First-principles data

ordered BeTe0.6Se0.4 in I-4m2, hole carriers
functional: HSE06 with spin–orbit coupling
600 K Seebeck coefficient when doped to 1e+18 carriers per cubic centimeter: 507 uV/K
600 K Seebeck coefficient when doped to 1e+19 carriers per cubic centimeter: 316 uV/K
600 K Seebeck coefficient when doped to 1e+20 carriers per cubic centimeter: 163 uV/K
600 K Seebeck coefficient when doped to 1e+21 carriers per cubic centimeter: 63 uV/K

Li5Sr2Al5 in Pmmm
functional: r2SCAN+rVV10
calculated density: 2.27 g/cc
energy relative to the most stable decomposition products: 29 meV per atom
cohesive energy per atom: 2.74 eV atom⁻¹
DOS at E_F: 0.39 per eV per atom

Na2CuScF7 in Pnma
functional: HSE
calculated E_g: 4.7 eV

ordered AlP0.5As0.5 in Pmc2_1, at 2 GPa
functional: r²SCAN
wavenumber of the lowest-lying optical phonon at the Brillouin zone centre (negative if imaginary): 77.67 1/cm
lattice thermal conductivity at 300 K, averaged over x, y and z: 50.80 W/(m·K)
average lattice thermal conductivity of the isotopically pure crystal at 300 K: 50.80 W/(m·K)

TaMn2S6 in C2/m
functional: r2SCAN+rVV10
unit-cell parameter a: 12.95 Å
lattice constant b: 3.369 Å
c-axis length: 8.115 Å
calculated density: 4.764 g/cc
⟨d_NN⟩: 2.354 Å
lattice angle β of the conventional cell: 107.9 deg

HfZn in Pm-3m
functional: r²SCAN
elastic constant C11: 161 GPa
elastic constant C12: 108 GPa
elastic constant C44: 89.1 GPa

Mg3CdSSeTe2 in Cm
functional: r²SCAN
wavenumber of the lowest-lying optical phonon at the Brillouin zone centre (negative if imaginary): 57.53 1/cm

Rb3P6N11 in P4_132
functional: r²SCAN
average Rb Bader charge: 0.86 e
average P Bader charge: 3.63 e
average N Bader charge: -2.22 e